When niobium rhodium phosphide (NbRhP) (Pnma) is calculated with r²SCAN, the Re ε$_{r}$ at 633 nm wavelength is 8.4 and the imaginary part of the dielectric function at 633 nm is 26. When RbMo6Se7 (R-3) is calculated with r²SCAN, the formation energy is -0.74 eV/atom. When P42/mnm GeO2(101) on C2/c ZnSiO3(100) is calculated with r²SCAN+rVV10, the minimum atom–atom distance between film and substrate is 2.00 Å. We ran r²SCAN on Ba$_{3}$MgGeN$_{4}$ (Pnna) (600 K) and found that its κ$_{L}$ along a is 1.1 W/mK, its κ$_{ph}$ ∥ b is 1.8 W/mK and its lattice thermal conductivity κ$_{l}$ in the c direction is 1.0 W/mK. We ran r²SCAN+rVV10 on a (10-11)-oriented surface of Ca$_{3}$(BO$_{3}$)P (P6$_{3}$/mmc) and found that its surface energy per unit area is 1.22 J/m². We ran r²SCAN with independent particles and HSE06's gap, at 589 nm on barium neodymium sulfide (BaNd$_{2}$S$_{4}$) (Pnma) (remark: 4f levels left out) and found that its double refraction at 589 nm (if that is longer than the direct-gap wavelength) is 0.026 and its n at 589 nm (for ħω < direct E$_{g}$) is 2.54. When SrCuGa3 (I4mm) is calculated with r²SCAN, the plasma energy is 6.11 eV, the RMS Fermi velocity is 9.26 ×10⁵ m/s, the product of resistivity and mean free path is 12.4 ×10⁻¹⁶ Ω m², the minimum plasma frequency is 5.60 eV, the largest principal plasma frequency is 6.34 eV and the best-axis ρλ is 11.3 ×10⁻¹⁶ Ω m². When a (100)-oriented surface of cesium copper manganese chloride (Cs$_{2}$CuMnCl$_{6}$) (I4/mmm) (7.2 Å slab) is calculated with HISS, the valence band maximum below the vacuum level is 6.57 eV. We ran HSE06 on W on Zn's site in ZnInGaO4 (R3m) and found that its average vibrational quantum for hole capture by a center of charge +3 is 78 meV. When calcium magnesium tungsten oxide (CaMgW$_{2}$O$_{8}$) (P2$_{1}$/c) is calculated with HSE06, the calculated E$_{g}$^dir is 6.65 eV, the ρ$_{calc}$ is 5.05 g cm⁻³ and the formation energy with respect to competing phases is 36 meV atom⁻¹. We ran Boltzmann equation in r²SCAN+rVV10 on Cd2AuGaTe4 (I-42m) (temperature: 300) and found that its r2SCAN BTE lattice thermal conductivity at 300 K, averaged over x, y and z is 0.62 W/mK, its lowest directional κ$_{L}$ at 300 K (r2SCAN, phonon BTE) is 0.57 W/mK, its ratio of κ$_{L}$ in the most conductive direction to that in the least conductive at 300 K (Boltzmann transport, r²SCAN) is 1.13, its mean ratio of phonon line width to phonon frequency at 300 K (DFT-BTE, r2SCAN) is 6.85 % and its relative coherence contribution to the lattice thermal conductivity at 300 K (BTE, r2SCAN) is 17.90 %. When chromium molybdenum oxide (Cr$_{2}$MoO$_{8}$) (Cmm2) is calculated with r²SCAN+U+rVV10, the formation energy is -1.70 eV/atom. We ran r²SCAN on YSc2RhIn3Ge2 (Amm2) and found that its germanium 4p occupation number per atom is 3.2 and its occupied Ge 4p band centre relative to E$_{F}$ is -3.28 eV. We ran r²SCAN+rVV10 on tetragonal Mo$_{2}$N(100) on a cubic ZnS(110) substrate (remark: this method failed a lab check: work of separation) and found that its interface separation energy is 1.35 J/m². We ran HSE06 + SOC on the junction between In$_{0.625}$Al$_{0.25}$Ga$_{0.125}$As and In$_{0.25}$Al$_{0.75}$As$_{0.8125}$Sb$_{0.1875}$ on InP(001) and found that its CBO (In$_{0.25}$Al$_{0.75}$As$_{0.8125}$Sb$_{0.1875}$ relative to In$_{0.625}$Al$_{0.25}$Ga$_{0.125}$As) is 0.670 eV, its VBO (In$_{0.625}$Al$_{0.25}$Ga$_{0.125}$As relative to In$_{0.25}$Al$_{0.75}$As$_{0.8125}$Sb$_{0.1875}$) is 0.0580 eV, its calculated band gap E$_{g}$ of In$_{0.625}$Al$_{0.25}$Ga$_{0.125}$As is 0.924 eV and its calculated band gap E$_{g}$ of In$_{0.25}$Al$_{0.75}$As$_{0.8125}$Sb$_{0.1875}$ is 1.65 eV. When strontium gallium oxide (Sr$_{2}$Ga$_{2}$O$_{5}$) (Pbca) is calculated with HSE06 (remark: without LO-TO splitting), the highest optical phonon frequency at Γ is 764 1/cm. When Ag$_{2}$Ga$_{2}$TeSe$_{3}$ (C2) is calculated with r²SCAN+rVV10, the E$_{hull}$ is 12 meV atom⁻¹, the atomization energy per atom is 3.33 eV/atom, the ρ$_{calc}$ is 5.79 g cm⁻³ and the formation energy per atom including spin-orbit coupling is -0.449 eV/atom. When intermetallic Fe$_{3}$Sn$_{7}$ (Im-3m) is calculated with r²SCAN, the compression modulus is 59 GPa. When cadmium zinc telluride (CdZn$_{2}$Te$_{3}$) (Cmc2$_{1}$) is calculated with TM (remark: doubtful: it includes the strain energy of another functional's geometry), the formation energy is -0.32 eV/atom. We ran r²SCAN on intermetallic Mg$_{2}$NiGa$_{8}$ (P4/mmm) (remark: metallic, and in good metals electrons carry most of the heat) and found that its ratio of bulk to shear moduli (K/G) is 3.33, its P-wave velocity V$_{P}$ is 4.05 km/s, its transverse speed of sound is 1.88 km/s, its average elastic wave velocity v$_{m}$ is 2.11 km/s, its Debye temperature θ$_{D}$ is 246 K and its minimum phonon thermal conductivity is 0.66 W/mK. When rubidium niobium bromide (Rb$_{2}$NbBr$_{6}$) (Fm-3m) is calculated with PBEsol, the compression modulus is 14 GPa. When calcium rhodium oxide (Ca$_{3}$RhO$_{6}$) (R-3) is calculated with r²SCAN + SOC, the magnetic anisotropy energy density is 0.58 MJ/m³ and the magnetocrystalline anisotropy energy is 0.49 meV per magnetic atom. When Na3Sc3CrTe8 (R-3m) is calculated with r²SCAN+rVV10, the DOS at E$_{F}$ is 0.16 per eV per atom. When francium plutonium chloride (Fr$_{3}$Pu$_{2}$Cl$_{8}$) (P-1) is calculated with r²SCAN+rVV10 shifted to the HSE06 gap, the calculated absorption onset relative to the band gap is 0.01 eV and the direct-transition absorption coefficient α(589 nm) is 0.91 per μm. We ran r²SCAN+rVV10 on B1 HoAs(100) on a ReO3-type ScF$_{3}$(110) substrate, coincidence cell 2 (remark: this method failed a lab check: work of separation) and found that its interface separation energy is 1.05 J/m². We ran r²SCAN on intermetallic Sr$_{3}$Sn$_{4}$ (Immm) and found that its imaginary part of the interband dielectric function at 3 eV is 13 and its imaginary part of the interband dielectric function at 5 eV is 5.3. When the (023) surface of Sm4InSe2 (Cmcm) is calculated with r²SCAN+rVV10, the surface energy per unit area is 0.99 J/m². When CuMg$_{2}$(AsO$_{4}$)$_{2}$ (P-1) is calculated with r²SCAN, the 45 component of the elastic stiffness tensor in Voigt notation is -7.7 GPa, the 46 component of the elastic stiffness tensor in Voigt notation is 9.2 GPa and the 56 component of the elastic stiffness tensor in Voigt notation is -2.4 GPa. When LaCuO2 (P63/mmc) is calculated with r²SCAN, the effective mass of electrons in the (001) plane is 0.82 m₀ and the c-axis electron effective mass is 1.2 m₀. We ran r²SCAN on intermetallic Y$_{5}$MgAg$_{4}$ (P4/mmm) and found that its mean Bader atomic volume of yttrium is 18.4 Å³, its mean Bader atomic volume of magnesium is 28.3 Å³ and its mean Bader atomic volume of silver is 31.3 Å³. We ran r²SCAN on barium titanium iridium oxide (Ba$_{2}$Ti$_{3}$Ir$_{4}$O$_{18}$) (P2$_{1}$/c) and found that its spacing between the uppermost valence band and the next one of like spin is 0.00 eV. When free holes in barium gold tin sulfide (BaAu$_{2}$SnS$_{4}$) (I222) is calculated with r²SCAN + SOC (remark: The undoped crystal's own electrons and holes change the coefficient by 10 μV/K or more up to 10¹⁸ per cm³ at 900 K, and the second set's often at heavier doping and lower temperature too. Those values hang on the gap, and on giving electrons and holes the same relaxation time. r2SCAN usually makes a gap too narrow. HSE06 gives these bands a gap of 1.46 eV), the peak relaxation-time-normalized power factor at 300 K is 3.8 ×10¹⁰ W/(m K² s), the peak relaxation-time-normalized power factor at 600 K is 9.8 ×10¹⁰ W/(m K² s) and the peak relaxation-time-normalized power factor at 900 K is 16 ×10¹⁰ W/(m K² s).